Calculated properties

Fe5Ga in P4/mmm, on the lattice of Fe5Si by PBEsol (remark: doubtful: it relaxed to a cell whose proportions differ from the given one's by over 8%) -> magnetic moment per atom 1.49 μB per atom
LiLaNpO$_{5}$ in C2/c by r²SCAN+U -> magnetic moment per atom 0.00 μB per atom